According to r2SCAN, tetragonal Fe4Ir5Ga [P4/mmm, tetragonal] (remark: metallic, and in good metals electrons carry most of the heat) has a B/G of 2.70, a longitudinal wave velocity of 4.98 km/s, a sound velocity vT (shear mode) of 2.48 km/s, an average sound speed v_avg of 2.78 km/s, a θD of 348 K and a minimum phonon thermal conductivity of 0.98 W/(m K). According to r²SCAN+rVV10, the tetragonal ZrO2(001)/cubic GeTe(100) interface has an interfacial work of separation of 0.518 J m⁻², a shortest distance across the interface of 1.91 angstrom and an interface dipole Δ of -0.398 eV. According to r2SCAN, the (001) surface of LaAsS [Pnma] has an E_surf of 0.6 J m⁻². At the r²SCAN + spin-orbit coupling level, holes in triclinic SrS2O7 [P-1, triclinic] (remark: The holes are so heavy that they may hop rather than move in bands, which the calculation assumes) shows a Seebeck coefficient S at T = 600 K and doping concentration 1e+18 cm⁻³ of 831 uV/K, a Seebeck coefficient S at T = 600 K and doping concentration 1e+19 cm⁻³ of 632 uV/K, a Seebeck coefficient S at T = 600 K and doping concentration 1e+20 cm⁻³ of 434 uV/K and a Seebeck coefficient S at T = 600 K and doping concentration 1e+21 cm⁻³ of 234 uV/K. According to r2SCAN, NaNbF5 [C2/c] has an effective density of states for holes at room temperature of 2.4e+21 per cm³ and an energy offset ΔE to the next same-spin valence band of 0.00 eV. At the r²SCAN+U level, orthorhombic LiV2O5 [Pmn21, orthorhombic] shows a Curie–Weiss temperature of -55 K. At the vdW-DF2 level, cubic LaV2Al20 [Fd-3m, cubic] shows a net magnetic moment μ of 0.0 μ_B/atom. According to r²SCAN+rVV10, amorphous As29Sb20Te51 (remark: a learned potential made the glass) has a harmonic cV at 500 K of 0.222 J/(g K) and a harmonic cV at 600 K of 0.223 J/(g K).